According to r2SCAN, Ba2Ru3O10 (C2/m) has a largest atom-resolved magnetic moment of 1.44 μB, a μ_0M_s of 0.00 T and an energy advantage of parallel spin alignment over the best alternative arrangement of -90 meV per magnetic atom.
At the r2SCAN+rVV10 level, Mg2Fe2Se5 (P2/c) shows a largest atom-resolved magnetic moment of 3.30 μB, a μ_0M_s of 0.00 T, a magnitude of the spin polarisation P at the Fermi energy of 0.00 % and an energy advantage of parallel spin alignment over the best alternative arrangement of -369 meV per magnetic atom.
According to r2SCAN+rVV10, BiScCa (P4/nmm, #129) has a largest atom-resolved magnetic moment of 0.65 μB, a μ_0M_s of 0.00 T, a magnitude of the spin polarisation P at the Fermi energy of 0.00 % and an energy advantage of parallel spin alignment over the best alternative arrangement of -4 meV per magnetic atom.
At the r2SCAN+U level, CrBa3O5 (I4/mcm, #140) shows a largest atom-resolved magnetic moment of 1.49 μB, a μ_0M_s of 0.00 T and an energy advantage of parallel spin alignment over the best alternative arrangement of -1 meV per magnetic atom.
At the r2SCAN+rVV10 level, UGeTe4 (Cmc21, #36) shows a largest atom-resolved magnetic moment of 2.13 μB and a μ_0M_s of 0.00 T.
According to r2SCAN, MnMoP (Pnma, #62) has a largest atom-resolved magnetic moment of 2.31 μB, a μ_0M_s of 0.00 T, a magnitude of the spin polarisation P at the Fermi energy of 0.00 % and an energy advantage of parallel spin alignment over the best alternative arrangement of -78 meV per magnetic atom.
According to r2SCAN, Mn3P2 (manganese(II) phosphide) (R32, #155) has a largest atom-resolved magnetic moment of 3.81 μB, a μ_0M_s of 0.00 T and an energy advantage of parallel spin alignment over the best alternative arrangement of -277 meV per magnetic atom.
According to r2SCAN+rVV10, NiTeSe5 (P21, #4) has a largest atom-resolved magnetic moment of 1.17 μB, a μ_0M_s of 0.01 T and a magnitude of the spin polarisation P at the Fermi energy of 5 %.